DFT-r2SCAN gives CoTi<sub>6</sub>N<sub>4</sub> (Cmcm, #63) a ħω_p of 3.13 eV, an rms band velocity at the Fermi level of 2.93 ×10⁵ m/s, a figure of merit ρ<sub>0λ</sub> of 16.0 ×10⁻¹⁶ Ω m², an ω<sub>p</sub>,min of 2.43 eV, a largest intraband plasma frequency of 3.68 eV and a best-axis ρλ of 11.8 ×10⁻¹⁶ Ω m².
DFT-r2SCAN predicts that LaIn<sub>2</sub>Ge (P4/mmm, #123) has an absorption cross section per unit volume of a small sphere in water from 400 to 700 nm of 16 μm²/μm³ and an absorption cross section per unit volume of a small sphere in water from 700 to 1350 nm of 3.5 μm²/μm³.
r²SCAN+rVV10 predicts that La<sub>3</sub>Se<sub>2</sub>S (Immm, #71) has a partial DOS of La 5d states at E<sub>F</sub> per eV and La atom of 0.83, a partial DOS of La 4f states at E<sub>F</sub> per eV and La atom of 0.21, a partial DOS of Se 4p states at E<sub>F</sub> per eV and Se atom of 0.065 and a partial DOS of S 3p states at E<sub>F</sub> per eV and S atom of 0.061.
DFT-r2SCAN predicts that CsLi2(SH)3 (P21/m) has an absolute value of eQV_zz/h at the lithium nucleus of 0.055 MHz and a highest-frequency Li NQR line of 0.031 MHz.
DFT-r2SCAN predicts that Au<sub>2</sub>GaAl (P2<sub>1</sub>/c, #14) has a N(E<sub>F</sub>) of 0.32 per eV per atom.
r²SCAN+rVV10 predicts that PtGa<sub>2</sub>Cl<sub>8</sub> (C2/m, #12) has an effective mass of holes in the a direction of 4.0 m0 and a b-axis hole mass m<sub>h</sub>,b of 12 m0.
DFT-HSE06 predicts that BaSrFeRuO<sub>6</sub> (F-43m, #216) ((1+1) SL) (remark: not the ground state; doubtful: two programs disagree under PBEsol) has a magnetization M of 0.80 μ_B/atom.
r²SCAN+U predicts that MnWF<sub>6</sub> (R-3, #148) has a Mn-projected spin moment magnitude from a calculation with spin-orbit coupling of 4.27 Bohr magnetons, a W-projected spin moment magnitude from a calculation with spin-orbit coupling of 0.91 Bohr magnetons and a total spin magnetic moment with spin-orbit coupling of 3.06 μB per formula unit.
DFT-r2SCAN predicts that Zr<sub>2</sub>Nb<sub>3</sub>Ge<sub>4</sub> (P2<sub>1</sub>/c, #14) has a N(E<sub>F</sub>) of 0.35 per eV per atom.
DFT-r2SCAN predicts that Ca<sub>2</sub>PdCuSb<sub>2</sub> (P-6m2, #187) has an Im ε<sub>inter</sub> at ħω = 3 eV of 10 and an Im ε<sub>inter</sub> at ħω = 5 eV of 7.0.
DFT-r2SCAN gives Y<sub>4</sub>N<sub>2</sub>SeS<sub>2</sub> (C2/m, #12) (temperature: 300 K) a κ<sub>L</sub>,a of 5.7 W m-1 K-1, a lattice contribution to the b-axis thermal conductivity of 11 W m-1 K-1 and a lattice part of the thermal conductivity along c of 6.3 W m-1 K-1.
DFT-r2SCAN predicts that PrMg<sub>12</sub> (I4/mmm, #139) has an average Bader volume per Pr atom of 29.2 Å3 and an average Bader volume per Mg atom of 16.7 Å3.
DFT-PBEsol predicts that MgNi2Ga (Fm-3m) has a formation energy from the elements of -0.33 eV/atom.
DFT-r2SCAN gives CsCmW<sub>2</sub>O<sub>8</sub> (C2/c, #15) a convex hull distance ΔE<sub>hull</sub> of 0.0 meV/atom, an E<sub>coh</sub> of 6.29 eV/atom, a ρ of 8.50 g cm⁻³, a net magnetic moment of 0.00 μB per formula unit and a SOC-corrected formation energy of -2.683 eV/atom.
DFT-r2SCAN gives Am<sub>3</sub>TaO<sub>7</sub> (Cmcm, #63) a μ_0M_s of 1.35 T.
DFT-r2SCAN predicts that Ba<sub>4</sub>Ag<sub>2</sub>Au (C2/m, #12) has an incompressibility of 18 GPa.
r²SCAN+rVV10 predicts that Fm-3m Pt(111) on F-43m AlSb(111)A, fit 4 has a shortest distance across the interface of 2.46 Å and a potential step due to the interface dipole of 1.35 eV.
r²SCAN shifted to the HSE06 gap gives CuH<sub>4</sub>P<sub>2</sub>O<sub>6</sub> (P2<sub>1</sub>/c, #14) an E<sub>onset</sub> (direct absorption, α = 1/μm) of 4.47 eV, a calculated blueshift of the absorption onset from the bandgap of 0.00 eV, an E<sub>onset</sub> (direct absorption, α = 10/μm) of 4.58 eV, a direct absorption coefficient at 589 nm of 0.00 per μm and a theoretical maximum power conversion efficiency of a 0.5 μm thick solar cell from direct absorption of 0.0 %.
r²SCAN+U+rVV10 shifted to the HSE06 gap predicts that V<sub>2</sub>O<sub>2</sub>IBr (Pmm2, #25) has a refractive index extrapolated to infinite wavelength of 2.23, an ion-clamped dielectric constant of 4.99, a n at 589 nm of 2.45, a long-wavelength Δn of 0.231, a 589 nm birefringence of 0.440 and an E<sub>onset</sub> (direct absorption, α = 1/μm) of 2.06 eV.
r²SCAN+U predicts that CuHo2B8O16 (Pbam) has an average Bader volume per Ho atom of 12.7 Å3, an average Bader volume per Cu atom of 9.2 Å3, an average Bader volume per B atom of 1.4 Å3 and an average Bader volume per O atom of 13.5 Å3.
DFT-r2SCAN predicts that Ta<sub>6</sub>VW (Cmmm, #65) has an EFG V<sub>zz</sub> (V) of 0.90 ×10²¹ V/m², an EFG asymmetry parameter η at the V site of 0.20, an absolute value of eQV_zz/h at the vanadium nucleus of 1.13 MHz, a highest-frequency V NQR line of 0.241 MHz, an EFG V<sub>zz</sub> (W) of 1.94 ×10²¹ V/m² and an EFG asymmetry parameter η at the W site of 0.85.
DFT-r2SCAN predicts that BiCuS (P1) (at 300 K) has an upper cut-off frequency enclosing 50% of the integrated spectral thermal conductivity κ(ω) for 100 nm grains of 42 cm^-1 and an upper cut-off frequency enclosing 90% of the integrated spectral thermal conductivity κ(ω) for 100 nm grains of 149 cm^-1.
HSE06+SOC gives Ba<sub>3</sub>AlP<sub>3</sub> (Cmce, #64) a Seebeck coefficient along a at zero doping and T = 900 K of -593 μV/K and an intrinsic Seebeck coefficient along the c axis at 900 K of -333 μV/K.
DFT-HSE06 gives Tm<sub>2</sub>Te<sub>3</sub> (thulium(III) telluride) (Fddd, #70) (remark: 4f levels left out) a calculated band-gap energy of 1.09 eV.
DFT-r2SCAN gives LaPt<sub>4</sub>Si<sub>12</sub> (Im-3, #204) a shear modulus G of 17.5 GPa, an E-modulus of 50.6 GPa, a negative ratio of transverse to axial strain of 0.44, a ρ of 7.10 g cm⁻³, a bulk modulus B of 142 GPa and a universal elastic anisotropy index of 2.5.
Experimentally, Y2C (R-3m) has a band gap of 0 eV (metallic, no gap). HISS gives anti-CdCl2-type diyttrium carbide a calculated band-gap energy of 0.00 eV.
r²SCAN+rVV10 shifted to the HSE06 gap predicts that Na<sub>4</sub>ZnP<sub>2</sub> (R-3m, #166) has a refractive index extrapolated to infinite wavelength of 2.35, an ion-clamped dielectric constant of 5.53, a n at 589 nm of 2.71, a long-wavelength Δn of 0.542, a 589 nm birefringence of 0.775 and an E<sub>onset</sub> (direct absorption, α = 1/μm) of 2.29 eV.
r²SCAN+rVV10 predicts that RbLiTiTe<sub>3</sub> (P2<sub>1</sub>/m, #11) has a calculated minimum vertical gap between the valence and conduction bands of 0.21 eV and a calculated band gap with SOC of 0.00 eV.
DFT-HSE06 gives hexagonal BaVSe3 (P63/mmc) a calculated band-gap energy of 0.00 eV.
r²SCAN+rVV10 predicts that Tl<sub>2</sub>BaTcI<sub>8</sub> (P-1, #2) has a NN Tc–I separation of 2.70 Å, a NN Tl–I separation of 3.32 Å and a NN Ba–I separation of 3.37 Å.
r²SCAN+rVV10 gives melt-quenched amorphous Hf<sub>0.91</sub>Si<sub>0.09</sub>O<sub>2</sub> (remark: a learned potential made the glass) a mass density of 8.772 g cm⁻³, an E-modulus of 152.055 GPa, an average number of nearest neighbors per cation of 6.121, an average bond length of 2.075 Å and a formation energy per atom of -3.656 eV/atom.
Measurements on HgSe (F-43m) find a band gap of 0.0 eV (zero-gap material). PBE0@PBE gives cinnabar-type mercuric selenide a calculated band-gap energy of 1.97 eV.